Simulation summary

calcium metavanadate (CaV<sub>2</sub>O<sub>6</sub>) (space group C2/m, #12), electrons
functional: r2SCAN + spin-orbit coupling
remark: The electrons are so heavy that they may hop rather than move in bands, which the calculation assumes
highest power factor over relaxation time (300 K): 18 ×10¹⁰ W/(m K² s)
highest power factor over relaxation time (600 K): 24 ×10¹⁰ W/(m K² s)
highest power factor over relaxation time (900 K): 23 ×10¹⁰ W/(m K² s)

BaTiO3 (space group C2221), electrons
functional: HSE06 + spin-orbit coupling
highest power factor over relaxation time (with a coefficient of at least 100 microvolt per K, 600 K): 8.3 ×10¹⁰ W/(m K² s)